Calculations on C5H8BrIN2OS (P-1) with rVV10 yield a formation energy from the elements of -0.34 eV atom⁻¹.
Calculations on AuAsO4 (C2/c) with r2SCAN meta-GGA yield a formation energy from the elements of -0.79 eV atom⁻¹.
With r2SCAN meta-GGA, we obtain for Ti8C4H (R-3m) a formation energy from the elements of -0.76 eV atom⁻¹.
With revPBE+D3, we obtain for C15 HoRh2 a formation energy from the elements of -0.72 eV atom⁻¹.